Computed values

r2SCAN+rVV10 gives trigonal Ac1 Hf1 Pa1 S6 (P-31c, No. 163) a unit cell volume (Z = 2) of 488.7 Å³.